First-principles data

Formula	Space group	Case	experiment	Method	Remark	Result
P21/m TaS3(10-2) on I4/mcm BaTe2(112)	-	-	-	r2SCAN+rVV10	-	minimum atom–atom distance between film and substrate 3.02 Å; interface dipole (ID) 0.707 eV
Cd3Pt(H2PO3)8·4H2O	P1	-	-	r2SCAN+rVV10	-	cell volume per atom 10.1 Å^3/atom
Ti2NiPdCu2Al2	No. 115	-	-	r2SCAN meta-GGA	-	reflectivity (450 nm) 42 %; reflectivity (550 nm) 43 %; reflectivity (633 nm) 46 %; reflectivity (650 nm) 46 %
NdPt3B	No. 99	-	-	r2SCAN meta-GGA	-	L* 82; CIE 1976 a* coordinate 3; yellowness (b*) 3; CIELAB chroma C* 4
WTa	No. 35	-	-	WC	-	near-Fermi-level density of states (DOS, window half-width ≈ 0.2 eV) 0.723 states/eV per atom
Mg3Cu13	P4mm	-	-	r2SCAN meta-GGA	metallic, and in good metals electrons carry most of the heat	B/G ratio 2.37; speed of longitudinal sound waves 5.05 km s⁻¹; shear-wave speed cs 2.63 km s⁻¹; Debye sound velocity vD 2.94 km s⁻¹; TD 377 K; amorphous limit of the lattice thermal conductivity 1.1 W/(m K)
Gd2SnS5	Pbam	-	density 5.907 g/cm³ (orthorhombic, from X-ray cell)	r2SCAN meta-GGA	-	formation energy relative to the convex hull 2 meV per atom; cohesive energy (E_coh) 4.91 eV atom⁻¹; ρ_calc 5.80 g/cm³; formation enthalpy with spin-orbit coupling -1.653 eV atom⁻¹
AgZnGaSe3(010) surface	No. 8	10.0 Å film	-	DFT (PBEsol)	-	surface electron affinity χ 4.22 eV